Within DFT-HSE06, Pb2AlTaO6 [Pmm2, No. 25] is found to have a volume of the unit cell of 121.9 Å³, a number of atoms in the cell of 10 and a volume per atom of 12.19 Å³.

Within DFT-r2SCAN, LaCu2GeSi [I4mm, No. 107] is found to have a unit cell volume of 175.4 Å³, a number of atoms in the cell of 10 and a volume per atom of 17.54 Å³.

RbCsPtC2 [P3m1, No. 156] was studied in DFT (LDA), where its cell volume V equals 128.0 Å³ and its number of formula units Z equals 1.

CdLa2MnO6 [R-3, No. 148] was studied in rVV10, where its volume of the unit cell (hexagonal axes, 30 atoms) equals 400.5 Å³ and its volume per atom equals 13.35 Å³.

Within DFT-HSE06, YMoN3 [Cmcm] is found to have a unit cell volume (Z = 4) of 268.2 Å³ and a volume per atom of 13.41 Å³.

Cu2GaS3 [Cc, No. 9] was studied in DFT-r2SCAN, where its unit cell volume equals 436.6 Å³ and its number of formula units Z equals 4.

Within DFT-PBEsol, CoCu [Imma, No. 74] is found to have a cell volume V of 175.3 Å³ and a number of formula units Z of 8.

Within DFT-PBEsol, elemental antimony [Cmmm, No. 65] is found to have a unit cell volume of 57.46 Å³, a number of atoms in the cell of 2 and a volume per atom of 28.73 Å³.

Within DFT-PBE, Li4PH [I41/a, No. 88] is found to have a unit cell volume (Z = 4) of 341.1 Å³.

Au2Cu3In [P-62m, No. 189] was studied in DFT-r2SCAN, where its unit cell volume (Z = 1) equals 92.08 Å³.

Within DFT-r2SCAN, CaBi6S4 [R-3m, No. 166] is found to have a unit cell volume (hexagonal axes, 33 atoms) of 993.0 Å³ and a volume per atom of 30.09 Å³.

Within DFT (LDA), Ba3SnTe4 [Pm-3m, No. 221] is found to have a cell volume of 308.2 Å³, a number of formula units Z of 1 and a volume per atom of 38.53 Å³.